PBEsol run on tetragonal molybdenum silicide Mo₂Si₃ [#116] finished: volume of the conventional unit cell (Z = 4) = 303.0 Å³
TM run on monoclinic beryllium magnesium cadmium selenide Be₃Mg₂CdSe₆ [#5] finished: volume of the conventional unit cell (Z = 2) = 513.8 Å³, volume per atom = 21.41 Å³